{"formula": "tetragonal Ca4BiAs2", "sg": "I-42d", "xc": "r²SCAN+rVV10", "modulus of rigidity (G) [GPa]": 18.3, "Young's modulus of elasticity [GPa]": 48.3, "lateral contraction ratio ν": 0.32, "D_calc [g cm⁻³]": 4.53, "bulk modulus B [GPa]": 45.0, "universal anisotropy": 1.7}
{"formula": "orthorhombic In3Ga3As2Sb4", "sg": "C222", "case": "1 + 1 superlattice", "xc": "MACE-MPA-0 (machine-learned potential)", "bulk modulus B [GPa]": 49}
{"formula": "orthorhombic RuIrO4", "sg": "Cmmm", "xc": "DFT-r2SCAN", "centroid of the Ru-projected phonon DOS [cm^-1]": 268, "centroid of the Ir-projected phonon DOS [cm^-1]": 208, "centroid of the O-projected phonon DOS [cm^-1]": 535}
{"formula": "rhombohedral Ta2Nb5Ni6", "sg": "R-3m", "xc": "DFT-r2SCAN", "intraband plasma frequency [eV]": 2.71, "Fermi velocity v_F (rms) [×10⁵ m/s]": 1.96, "resistivity–mean free path product (ρλ) [×10⁻¹⁶ Ω m²]": 14.4, "lowest Drude plasma frequency [eV]": 2.63, "largest principal plasma frequency [eV]": 2.87, "resistivity × MFP along the best axis [×10⁻¹⁶ Ω m²]": 12.7}
{"formula": "orthorhombic La2CoP", "sg": "Amm2", "xc": "DFT-r2SCAN", "volume dependence of the magnetic moment, ∂ln m/∂ln V": 1.39, "bulk modulus B [GPa]": 54.4}
{"formula": "orthorhombic Ce4Pt3GeIn2", "sg": "Amm2", "xc": "DFT-r2SCAN", "remark": "without LO-TO splitting", "ω_max(Γ) [cm^-1]": 184}
{"formula": "Ba2Ni5Si4", "sg": "C2/m", "xc": "DFT-r2SCAN", "interband ε_2 at 0.5 eV": 60, "interband ε_2 at 0.75 eV": 33, "interband ε_2 at 1 eV": 25, "interband ε_2 at 1.25 eV": 18, "interband ε_2 at 1.5 eV": 15, "interband ε_2 at 2 eV": 12}
{"formula": "U2W2C3", "sg": "C2/m", "xc": "DFT-r2SCAN", "U 6d partial density of states at the Fermi level per eV per U atom": 0.29, "U 5f partial density of states at the Fermi level per eV per U atom": 2.00, "W 5d partial density of states at the Fermi level per eV per W atom": 0.43, "C 2p partial density of states at the Fermi level per eV per C atom": 0.12}